First-principles data

crystal, space group, case, method, calculated smallest direct gap [eV]
Rb4TeSSe4, Cm, +1.6% biaxial strain in the (100) plane, DD-RSH-CAM, 2.351